InSrAs (Pnma, no. 62); r²SCAN+rVV10; rms displacement at 298 K (Sr, a): 0.109 Å; rms displacement at 298 K (Sr, b): 0.111 Å; rms displacement at 298 K (Sr, c): 0.114 Å; rms displacement at 298 K (In, a): 0.112 Å; rms displacement at 298 K (In, b): 0.120 Å; rms displacement at 298 K (In, c): 0.099 Å
Cs2Pb(SO4)2 (R-3m); r²SCAN shifted to the HSE06 gap + spin-orbit coupling; refractive index at 589 nm (across c): 1.76; refractive index at 589 nm (along c): 1.75
defect chalcopyrite Ga2MnS4; HSE06 hybrid DFT (remark: without scattering by spins); lattice thermal conductivity along a at 300 K by the Boltzmann equation in HSE06: 10.28 W/(m K); lattice thermal conductivity along b at 300 K by the Boltzmann equation in HSE06: 10.28 W/(m K); lattice thermal conductivity along c at 300 K by the Boltzmann equation in HSE06: 14.79 W/(m K); mean lattice thermal conductivity with one isotope of each element at 300 K by the Boltzmann equation in HSE06: 11.92 W/(m K); lattice thermal conductivity in its best direction at 300 K by the Boltzmann equation in HSE06: 14.79 W/(m K)
La4BiAsTe2 (P2/m); r²SCAN+rVV10; shear modulus: 32.8 GPa; Young's modulus: 83.3 GPa; Poisson ratio: 0.27; density: 6.81 g/cm³; hydrostatic bulk modulus: 60.4 GPa; universal anisotropy index: 2.1